Computed values

Task: estimate the PBEsol+DMFT result for orthorhombic LaIrRh in Imma, #74.
Answer: electronic heat capacity coefficient γ 3.267 mJ/(mol K²)

Q: What does PBEsol+DMFT give for LuMn2B6 in Immm?
A: The electronic heat capacity coefficient γ is 23.211 mJ/(mol K²).

Task: estimate the PBEsol+DMFT result for CaCo2SiSb in Fmm2.
Answer: electronic heat capacity coefficient γ 11.135 mJ/(mol K²)

Task: estimate the PBEsol+DMFT result for a (110) slab of orthorhombic Cr₃C₂ (chrome carbide) in Cmcm, #63 (5.3 Å film).
Answer: electronic heat capacity coefficient γ 13.480 mJ/(mol K²)

Q: What does PBEsol+DMFT give for trigonal TiReSeTe₃ in P3m1, #156?
A: The electronic heat capacity coefficient γ is 8.490 mJ/(mol K²).

Task: estimate the PBEsol+DMFT result for paramontroseite vanadium dioxide (VO2) (+1% biaxial strain in the (001) plane).
Answer: electronic heat capacity coefficient γ 27.654 mJ/(mol K²)

Task: estimate the PBEsol+DMFT result for tetragonal Ru₂Co₈In₅Ga in I4/mmm, #139.
Answer: electronic heat capacity coefficient γ 158.03 mJ/(mol K²)

Task: estimate the PBEsol+DMFT result for trigonal MgLaNi₂Sb₂ in P3̄m1, #164 (on the lattice of MgLaNi2As2).
Answer: electronic heat capacity coefficient γ 6.900 mJ/(mol K²)

Task: estimate the PBEsol+DMFT result for rhombohedral Ta₂BeNb₃ in R3̄m, #166.
Answer: electronic heat capacity coefficient γ 13.488 mJ/(mol K²)

Task: estimate the PBEsol+DMFT result for a (111) slab of cubic La₆NiSn₂ in Fm3̄m, #225 (5.9 Å film).
Answer: electronic heat capacity coefficient γ 55.674 mJ/(mol K²)

Q: What does PBEsol+DMFT give for orthorhombic TiCoIrAl in Pmmm, #47?
A: The electronic heat capacity coefficient γ is 13.760 mJ/(mol K²).

Q: What does PBEsol+DMFT give for orthorhombic Ni₇Ag in Fmm2, #42?
A: The electronic heat capacity coefficient γ is 218.24 mJ/(mol K²).

Q: What does PBEsol+DMFT give for orthorhombic Al₄Ru₂CoCu in Amm2, #38 (on the lattice of Ti4Ru2CoCu)?
A: The electronic heat capacity coefficient γ is 9.984 mJ/(mol K²).

Task: estimate the PBEsol+DMFT result for hexagonal TiPtAl in P6₃/mmc, #194.
Answer: electronic heat capacity coefficient γ 6.066 mJ/(mol K²)

Q: What does PBEsol+DMFT give for orthorhombic Ni₄InSn₂Sb in Pmm2, #25?
A: The electronic heat capacity coefficient γ is 12.408 mJ/(mol K²).

Q: What does PBEsol+DMFT give for Sc2MoGa5 in I4mm?
A: The electronic heat capacity coefficient γ is 9.616 mJ/(mol K²).